First-principles data

* Cs2Cu5LiSe6 (Pmn21, #31): r²SCAN ΔHf -0.65 eV per atom
* GaNbNiRh (I-4m2, #119): r²SCAN ΔHf -0.49 eV per atom
* barium metaniobate (P-3, #147): r²SCAN ΔHf -3.11 eV per atom
* Cl2Eu7F12 (P-6, #174): r²SCAN ΔHf -3.93 eV per atom
* tellurium pentoxide (P21, #4): r²SCAN ΔHf -1.00 eV per atom
* Al2Mg2S2Se3 (P-3m1, #164): PET-OMat-S+D3(BJ) (machine-learned potential) ΔHf -1.17 eV per atom
* Sr2LaSbO6 (C2/m): PBEsol ΔHf -2.72 eV per atom
* ordered Ga0.75Al0.25N (P3m1, #156): r²SCAN ΔHf -0.89 eV per atom
* Cs3RbH4Se4 (P1): PBEsol ΔHf -0.71 eV per atom
* Cd3Hf2Mg2Zn (Fmmm, #69): PET-OMat-S (machine-learned potential) ΔHf -0.04 eV per atom
* CuPt2W (P4/mmm, #123): SG4 ΔHf -0.27 eV per atom
* IrO4Sc (P21/c, #14): PBEsol ΔHf -1.94 eV per atom
* Ag2LaNaP2 (P-3m1, #164): r²SCAN ΔHf -0.76 eV per atom
* Al3Cu12Sn (P-6m2, #187): PET-OMat-S (machine-learned potential) ΔHf -0.13 eV per atom
* AuLuNi4 (F-43m, #216): r²SCAN ΔHf -0.38 eV per atom
* RhNi3 (I4/mmm): r2SCAN+rVV10 ΔHf 0.00 eV per atom